- LaThSb (P4/nmm): r2SCAN+rVV10 (remark: the magnetic order is undecided) magnetic moment 0.29 μB per formula unit
- NaGa₄PbSb₃ (P4̄3m): r2SCAN+rVV10 magnetic moment 0.00 μB/formula unit
- Co₉ZnGa₂ (P4/mmm): DFT-LDA (remark: another spin order may be lower) total magnetic moment 12.27 μB/formula unit
- Pr₂MgNiO₆ (P2₁/m): r2SCAN meta-GGA (remark: 4f moments left out) magnetic moment per formula unit 0.00 μB
- Tl2PbF6 (Fm-3m): r2SCAN+rVV10 magnetic moment 0.00 μB per formula unit
- GdPtSi2 (Cmcm): r2SCAN meta-GGA magnetic moment 0.00 μB per formula unit
- magnesium manganese silicate (MgMnSiO₄) (Pnma): r2SCAN+U total magnetic moment per formula unit 0.00 μB
- YSbSi₂As₈Te₆ (P3): r2SCAN+rVV10 net magnetisation per formula unit 0.00 μ_B
- Ca₂AlAsO₆ (P2₁/c): r2SCAN meta-GGA total magnetic moment per formula unit 0.00 μB
- ZnTiN2 (I-42d): r2SCAN meta-GGA net magnetic moment 0.00 μB/formula unit
- thallium(III) arsenate (TlAsO₄) (I4₁/amd): r2SCAN+rVV10 magnetic moment per formula unit 0.00 μB
- DyCu2Al (P63/mmc): r2SCAN meta-GGA (remark: 4f moments left out) magnetic moment 0.00 μB per formula unit
- KZnAs (P-6m2): r2SCAN+rVV10 total spin moment per formula unit 0.00 μB
- Ti₃ReRh₂ (P4/mmm): r2SCAN meta-GGA total spin moment per formula unit 0.00 μB
- PbFeO(BO₃) (Pnma): rev-vdW-DF2 (remark: in its own antiferromagnetic order) magnetic moment 0.00 μB per formula unit
- cubic Laves phase LaRu₂: r2SCAN meta-GGA net magnetisation per formula unit 0.29 μ_B
- zinc telluride (ZnTe) (Im3̄): r2SCAN+rVV10 magnetic moment 0.00 μB/formula unit
- Sr₂Fe₃Sb(PO₄)₆ (R3): r2SCAN+U total magnetic moment 5.00 μB/formula unit
- Cu₂Co₃O₈ (P1̄): r2SCAN+U total spin moment 0.00 μB per formula unit
- orthorhombic Eu₂TiO₅: r2SCAN meta-GGA total spin moment per formula unit 12.0 μB
- Fe2CoNi (P2/m): DFT-LDA magnetic moment per formula unit 5.54 μB
- GaAlN2 (Pna21): r2SCAN meta-GGA magnetic moment 0.00 μB/formula unit
- Ca₂Zr₃O₈ (P2₁): r2SCAN meta-GGA total magnetic moment 0.00 μB per formula unit
- CsKAu₂ (Fm3̄m): r2SCAN meta-GGA total spin moment per formula unit 0.00 μB
- Ta4N5 (I4/m): DFT (PBEsol) total magnetic moment per formula unit 0.00 μB
- Ta₂SeI₆ (P1̄): r2SCAN+rVV10 total spin moment 0.00 μB per formula unit
- PbTaSe2 (P-6m2): DFT (PBE) net magnetic moment 0.00 μB per formula unit
- Ta₃Zn₂Al₁₀ (C2/m): r2SCAN meta-GGA magnetic moment per formula unit 0.00 μB
- CrCd₃Al₂₈Sb₃₂ (P4̄3m): r2SCAN+rVV10 net magnetic moment 0.00 μB per formula unit
- Al₂MnNi (P4/mmm): r2SCAN meta-GGA magnetic moment 2.72 μB/formula unit
- SrPd₂Ge₂ (I4/mmm): DFT (PBE) total spin moment 0.00 μB per formula unit
- IrPt₃Cu₂Au₂As (Amm2): r2SCAN+rVV10 magnetic moment 0.00 μB/formula unit